{"compound": "frankdicksonite (barium fluoride)", "system": "Ba-site K, at the chemical potential limit most favorable to the defect", "method": "r²SCAN with HSE06 band edges", "remark": "further charges may be stable", "defect formation energy at the valence band maximum (q = 0) [eV]": 0.49, "defect formation energy at the valence band maximum (q = -1) [eV]": 2.94}
{"compound": "K2CuIrH6", "space_group": "P-3m1, #164", "system": "(0001) plane strained biaxially by +1%, remaining dimensions unchanged", "method": "PBEsol+SOC", "lowest zone-centre optic mode frequency (negative when imaginary) [1/cm]": -44.45}